Q: What does PBEsol+DMFT give for TaNbPd (P4/nmm)?
A: The Sommerfeld coefficient γ is 5.481 mJ/(mol K²).

Q: What does r²SCAN give for Y<sub>3</sub>Ir<sub>3</sub>Al (Cmcm)?
A: The hull distance is 4 meV atom⁻¹, the cohesion energy is 6.29 eV/atom, the density of states at the Fermi energy is 0.53 per eV per atom, the bare electronic specific heat coefficient γ is 8.68 mJ/(mol K²), the ρ is 10.01 g/cm^3 and the ΔH<sub>f</sub> (incl. SOC) is -0.944 eV/atom.

Q: What does r²SCAN give for La<sub>11</sub>Co<sub>4</sub>Ga<sub>9</sub> (Cmmm)?
A: The hull distance is 92 meV atom⁻¹, the cohesion energy is 4.09 eV/atom, the density of states at the Fermi energy is 0.66 per eV per atom, the bare electronic specific heat coefficient γ is 37.4 mJ/(mol K²) and the ρ is 6.88 g/cm^3.

Task: estimate the r2SCAN+U result for Ag<sub>2</sub>FeInO<sub>4</sub> (P-3m1).
Answer: isochoric heat capacity C<sub>V</sub> at T = 50 K 42.4 J/(mol K), isochoric heat capacity C<sub>V</sub> at T = 100 K 81.6 J/(mol K), isochoric heat capacity C<sub>V</sub> at T = 200 K 136.8 J/(mol K), isochoric heat capacity C<sub>V</sub> at T = 298 K 164.0 J/(mol K), isochoric heat capacity C<sub>V</sub> at T = 600 K 188.8 J/(mol K) and isochoric heat capacity C<sub>V</sub> at T = 1000 K 196.0 J/(mol K)

Q: What does r²SCAN give for La<sub>2</sub>Ni<sub>15</sub>Au<sub>2</sub> (R-3m)?
A: The hull distance is 103 meV atom⁻¹, the cohesion energy is 4.56 eV/atom, the density of states at the Fermi energy is 1.16 per eV per atom, the bare electronic specific heat coefficient γ is 51.7 mJ/(mol K²), the ρ is 10.08 g/cm^3 and the ΔH<sub>f</sub> (incl. SOC) is -0.119 eV/atom.

Q: What does r²SCAN give for CoSb2-type RhP<sub>2</sub>?
A: The isochoric heat capacity C<sub>V</sub> at T = 50 K is 5.1 J/(mol K), the isochoric heat capacity C<sub>V</sub> at T = 100 K is 23.4 J/(mol K), the isochoric heat capacity C<sub>V</sub> at T = 200 K is 50.7 J/(mol K), the isochoric heat capacity C<sub>V</sub> at T = 298 K is 62.1 J/(mol K), the isochoric heat capacity C<sub>V</sub> at T = 600 K is 71.4 J/(mol K) and the isochoric heat capacity C<sub>V</sub> at T = 1000 K is 73.5 J/(mol K).

Q: What does r²SCAN give for V5Si3 (I4/mcm)?
A: The isochoric heat capacity C<sub>V</sub> at T = 50 K is 14.4 J/(mol K), the isochoric heat capacity C<sub>V</sub> at T = 100 K is 68.8 J/(mol K), the isochoric heat capacity C<sub>V</sub> at T = 200 K is 140.8 J/(mol K), the isochoric heat capacity C<sub>V</sub> at T = 298 K is 168.8 J/(mol K), the isochoric heat capacity C<sub>V</sub> at T = 600 K is 191.2 J/(mol K) and the isochoric heat capacity C<sub>V</sub> at T = 1000 K is 196.8 J/(mol K).
In experiments on it, the heat capacity is 171.12 J/(mol K) (298.15 K).

Task: estimate the PET-MAD, harmonic, on a structure that the potential relaxed and DFT didn't result for Nb<sub>7</sub>Ge (F4<sub>1</sub>32).
Answer: first phononic band gap edge ratio from a machine-learned interatomic potential (upper/lower, 1 when there is no gap) 1, ZPE (MLIP) 26.5 meV atom⁻¹ and vibrational contribution to the entropy at T = 298 K (ML potential) 288.0 J/(mol K)

Q: What does r²SCAN give for V2PdN (R3m)?
A: The hull distance is 77 meV atom⁻¹, the cohesion energy is 5.35 eV/atom, the density of states at the Fermi energy is 0.58 per eV per atom, the bare electronic specific heat coefficient γ is 5.48 mJ/(mol K²) and the ρ is 8.03 g/cm^3.

Q: What does r²SCAN give for Pd8Au2Te (Immm)?
A: The hull distance is 44 meV atom⁻¹, the cohesion energy is 3.92 eV/atom, the density of states at the Fermi energy is 0.45 per eV per atom, the bare electronic specific heat coefficient γ is 11.7 mJ/(mol K²), the ρ is 12.37 g/cm^3 and the ΔH<sub>f</sub> (incl. SOC) is -0.109 eV/atom.

Q: What does r²SCAN give for HoRh<sub>4</sub>B<sub>4</sub> (P4<sub>2</sub>/nmc)?
A: The hull distance is 16 meV atom⁻¹, the density of states at the Fermi energy is 0.46 per eV per atom, the bare electronic specific heat coefficient γ is 9.81 mJ/(mol K²) and the ρ is 9.91 g/cm^3.

Q: What does PBEsol+DMFT give for VWSe<sub>2</sub>Te<sub>2</sub> (P-6m2)?
A: The Sommerfeld coefficient γ is 20.958 mJ/(mol K²).